Fe14ZnAl [P4/mmm] by r2SCAN meta-GGA -> net magnetization 2.20 T, Fermi-level spin polarization -46 %
Sr$_{2}$CaIn$_{2}$As$_{4}$ [#12], electrons in the conduction band by HSE06 with spin–orbit coupling -> Seebeck coefficient S at T = 600 K and doping concentration 1e+18 cm⁻³ -510 uV/K, Seebeck coefficient S at T = 600 K and doping concentration 1e+19 cm⁻³ -318 uV/K, Seebeck coefficient S at T = 600 K and doping concentration 1e+20 cm⁻³ -159 uV/K, Seebeck coefficient S at T = 600 K and doping concentration 1e+21 cm⁻³ -46 uV/K
Nd$_{3}$CuGeS$_{7}$ [#173] by r2SCAN meta-GGA -> average on-site IFC (Nd) 119 N/m, average on-site IFC (Cu) 99 N/m, average on-site IFC (Ge) 270 N/m, average on-site IFC (S) 128 N/m
Sr$_{2}$Co$_{12}$P$_{7}$ [#174] by r2SCAN meta-GGA -> V/N 12 Å^3/atom